DFT results

At the r²SCAN+rVV10 shifted to the HSE06 gap level, the lithium scandium indium chloride LiScIn2Cl6 (Fm-3m) shows an E_onset (direct absorption, α = 10/μm) of 4.64 eV, a direct optical absorption coefficient α at λ = 589 nm of 0.00 per μm and an ideal solar cell efficiency η (thickness L = 0.5 μm, direct absorption) of 0.0 %.

At the r²SCAN+U+rVV10 shifted to the HSE06 gap level, the rubidium calcium nickel bromide Rb2CaNiBr6 (Fm-3m) shows an E_onset (direct absorption, α = 10/μm) of 3.92 eV, a direct optical absorption coefficient α at λ = 589 nm of 0.00 per μm and an ideal solar cell efficiency η (thickness L = 0.5 μm, direct absorption) of 0.6 %.

According to r²SCAN shifted to the HSE06 gap, the potassium sodium silver fluoride K2NaAgF6 (Fm-3m) has an E_onset (direct absorption, α = 10/μm) of 3.16 eV, a direct optical absorption coefficient α at λ = 589 nm of 0.00 per μm and an ideal solar cell efficiency η (thickness L = 0.5 μm, direct absorption) of 3.9 %.

According to r²SCAN shifted to the HSE06 gap, Eu2Hf2O7 (Fd-3m) has an E_onset (direct absorption, α = 10/μm) of 3.26 eV, a direct optical absorption coefficient α at λ = 589 nm of 0.00 per μm and an ideal solar cell efficiency η (thickness L = 0.5 μm, direct absorption) of 3.3 %.

According to r²SCAN+rVV10 shifted to the HSE06 gap, the rubidium chloride RbCl (Pm-3m) has an E_onset (direct absorption, α = 10/μm) of 7.44 eV, a direct optical absorption coefficient α at λ = 589 nm of 0.00 per μm and an ideal solar cell efficiency η (thickness L = 0.5 μm, direct absorption) of 0.0 %.

According to r²SCAN+rVV10 shifted to the HSE06 gap, KCaCl3 (Pm-3m) has an E_onset (direct absorption, α = 10/μm) of 7.25 eV, a direct optical absorption coefficient α at λ = 589 nm of 0.00 per μm and an ideal solar cell efficiency η (thickness L = 0.5 μm, direct absorption) of 0.0 %.